Computed values

DFT-HSE06 run on C3H9Br2ITe (space group No. 15) finished: unit cell volume = 2353 Å³, number of formula units Z = 8, volume per atom = 18.38 Å³